Computed values

formula	space group	theory	result
HfNbSe4	P2/m	r2SCAN+rVV10	interband imaginary permittivity ε″ at 0.5 eV 3.3; interband imaginary permittivity ε″ at 0.75 eV 6.2; interband imaginary permittivity ε″ at 1 eV 6.3; interband imaginary permittivity ε″ at 1.25 eV 9.1; interband imaginary permittivity ε″ at 1.5 eV 12; interband imaginary permittivity ε″ at 2 eV 6.3
Sr3Cu2Zn4	P-6m2	r2SCAN	interband imaginary permittivity ε″ at 0.5 eV 65; interband imaginary permittivity ε″ at 0.75 eV 25; interband imaginary permittivity ε″ at 1 eV 14; interband imaginary permittivity ε″ at 1.25 eV 16; interband imaginary permittivity ε″ at 1.5 eV 18; interband imaginary permittivity ε″ at 2 eV 7.4
Tb₄FeGa₁₂	Im3̄m, no. 229	r2SCAN	interband imaginary permittivity ε″ at 0.5 eV 102; interband imaginary permittivity ε″ at 0.75 eV 54; interband imaginary permittivity ε″ at 1 eV 50; interband imaginary permittivity ε″ at 1.25 eV 42; interband imaginary permittivity ε″ at 1.5 eV 35; interband imaginary permittivity ε″ at 2 eV 27
Hf₂Ru₅B₄	Pbam, no. 55	r2SCAN	interband imaginary permittivity ε″ at 0.5 eV 21; interband imaginary permittivity ε″ at 0.75 eV 20; interband imaginary permittivity ε″ at 1 eV 19; interband imaginary permittivity ε″ at 1.25 eV 18; interband imaginary permittivity ε″ at 1.5 eV 17; interband imaginary permittivity ε″ at 2 eV 20
CrN	P63/mmc	r2SCAN	interband imaginary permittivity ε″ at 3 eV 12; interband imaginary permittivity ε″ at 5 eV 12
Ca3Mg2Zn2	C2/m	r2SCAN	interband imaginary permittivity ε″ at 3 eV 3.5; interband imaginary permittivity ε″ at 5 eV 2.8
C54 titanium disilicide	Fddd, no. 70	r2SCAN	interband imaginary permittivity ε″ at 0.5 eV 19; interband imaginary permittivity ε″ at 0.75 eV 22; interband imaginary permittivity ε″ at 1 eV 21; interband imaginary permittivity ε″ at 1.25 eV 21; interband imaginary permittivity ε″ at 1.5 eV 23; interband imaginary permittivity ε″ at 2 eV 19
Zr₂PtSi₂	C2/m, no. 12	r2SCAN	interband imaginary permittivity ε″ at 3 eV 14; interband imaginary permittivity ε″ at 5 eV 10
CaMg	Pm3̄m, no. 221	r2SCAN	interband imaginary permittivity ε″ at 3 eV 5.5; interband imaginary permittivity ε″ at 5 eV 1.8
YZr₁₁	P6/mmm, no. 191	r2SCAN	interband imaginary permittivity ε″ at 3 eV 16; interband imaginary permittivity ε″ at 5 eV 7.7
ordered Sr₀.₅Ca₀.₅NiAs	P3̄m1, no. 164	r2SCAN	interband imaginary permittivity ε″ at 0.5 eV 2.7; interband imaginary permittivity ε″ at 0.75 eV 29; interband imaginary permittivity ε″ at 1 eV 10; interband imaginary permittivity ε″ at 1.25 eV 12; interband imaginary permittivity ε″ at 1.5 eV 11; interband imaginary permittivity ε″ at 2 eV 4.7
Mg₂Zn₂In	Cmmm, no. 65	r2SCAN	interband imaginary permittivity ε″ at 0.5 eV 84; interband imaginary permittivity ε″ at 0.75 eV 45; interband imaginary permittivity ε″ at 1 eV 39; interband imaginary permittivity ε″ at 1.25 eV 30; interband imaginary permittivity ε″ at 1.5 eV 21; interband imaginary permittivity ε″ at 2 eV 26
Y₈Ge₃SbTe₄	R3̄m, no. 166	r2SCAN+rVV10	interband imaginary permittivity ε″ at 3 eV 8.1; interband imaginary permittivity ε″ at 5 eV 11
Zr₂Ru₅ZnSi₂	P4/mbm, no. 127	r2SCAN	interband imaginary permittivity ε″ at 3 eV 21; interband imaginary permittivity ε″ at 5 eV 10
LaNiRhGaP	P4/nmm	r2SCAN	interband imaginary permittivity ε″ at 0.5 eV 64; interband imaginary permittivity ε″ at 0.75 eV 31; interband imaginary permittivity ε″ at 1 eV 25; interband imaginary permittivity ε″ at 1.25 eV 26; interband imaginary permittivity ε″ at 1.5 eV 21; interband imaginary permittivity ε″ at 2 eV 15
CaLaPt2Zn2	P-3m1	r2SCAN	interband imaginary permittivity ε″ at 0.5 eV 50; interband imaginary permittivity ε″ at 0.75 eV 30; interband imaginary permittivity ε″ at 1 eV 29; interband imaginary permittivity ε″ at 1.25 eV 26; interband imaginary permittivity ε″ at 1.5 eV 22; interband imaginary permittivity ε″ at 2 eV 12
Zr₅Sn₃O	P6₃/mcm, no. 193	r2SCAN	interband imaginary permittivity ε″ at 3 eV 14; interband imaginary permittivity ε″ at 5 eV 9.8
NiCu	I41/amd	r2SCAN	interband imaginary permittivity ε″ at 0.5 eV 49; interband imaginary permittivity ε″ at 0.75 eV 28; interband imaginary permittivity ε″ at 1 eV 30; interband imaginary permittivity ε″ at 1.25 eV 46; interband imaginary permittivity ε″ at 1.5 eV 29; interband imaginary permittivity ε″ at 2 eV 17
NbNi6Ge	P-6m2	r2SCAN	interband imaginary permittivity ε″ at 3 eV 22; interband imaginary permittivity ε″ at 5 eV 9.2
Ni₄Rh₄Zn	I4/mmm, no. 139	r2SCAN	interband imaginary permittivity ε″ at 0.5 eV 84; interband imaginary permittivity ε″ at 0.75 eV 70; interband imaginary permittivity ε″ at 1 eV 63; interband imaginary permittivity ε″ at 1.25 eV 55; interband imaginary permittivity ε″ at 1.5 eV 47; interband imaginary permittivity ε″ at 2 eV 26
Sc₄AsSe₂	Cmcm, no. 63	r2SCAN	interband imaginary permittivity ε″ at 0.5 eV 65; interband imaginary permittivity ε″ at 0.75 eV 36; interband imaginary permittivity ε″ at 1 eV 25; interband imaginary permittivity ε″ at 1.25 eV 18; interband imaginary permittivity ε″ at 1.5 eV 14; interband imaginary permittivity ε″ at 2 eV 11
Cu4Au3Zn4	Immm	r2SCAN	interband imaginary permittivity ε″ at 3 eV 8.1; interband imaginary permittivity ε″ at 5 eV 5.1
V₃GaC	Cmcm, no. 63	r2SCAN	interband imaginary permittivity ε″ at 3 eV 16; interband imaginary permittivity ε″ at 5 eV 9.8
Sc4P3S	Pm-3m	r2SCAN	interband imaginary permittivity ε″ at 3 eV 9.4; interband imaginary permittivity ε″ at 5 eV 8.9
AgBi₂GeTe₄	P2/m, no. 10	r2SCAN+rVV10	interband imaginary permittivity ε″ at 3 eV 11; interband imaginary permittivity ε″ at 5 eV 1.9
Ti4PtN2	Cmcm	r2SCAN	interband imaginary permittivity ε″ at 0.5 eV 67; interband imaginary permittivity ε″ at 0.75 eV 49; interband imaginary permittivity ε″ at 1 eV 37; interband imaginary permittivity ε″ at 1.25 eV 30; interband imaginary permittivity ε″ at 1.5 eV 25; interband imaginary permittivity ε″ at 2 eV 19
Ba₂Pd₅Ge₄	Cmce, no. 64	r2SCAN	interband imaginary permittivity ε″ at 3 eV 9.4; interband imaginary permittivity ε″ at 5 eV 6.2
Sr₂MgAu₂	Immm, no. 71	r2SCAN	interband imaginary permittivity ε″ at 3 eV 4.1; interband imaginary permittivity ε″ at 5 eV 3.7
Y₃Pt₄Zn₂	C2/m, no. 12	r2SCAN	interband imaginary permittivity ε″ at 0.5 eV 66; interband imaginary permittivity ε″ at 0.75 eV 41; interband imaginary permittivity ε″ at 1 eV 31; interband imaginary permittivity ε″ at 1.25 eV 26; interband imaginary permittivity ε″ at 1.5 eV 23; interband imaginary permittivity ε″ at 2 eV 15
Mg5In	P-62m	r2SCAN	interband imaginary permittivity ε″ at 3 eV 3.3; interband imaginary permittivity ε″ at 5 eV 0.60
Y₄TiCo₅	P4/mmm, no. 123	r2SCAN	interband imaginary permittivity ε″ at 3 eV 15; interband imaginary permittivity ε″ at 5 eV 7.9
Sc₃CSb	Cmcm, no. 63	r2SCAN	interband imaginary permittivity ε″ at 3 eV 12; interband imaginary permittivity ε″ at 5 eV 9.4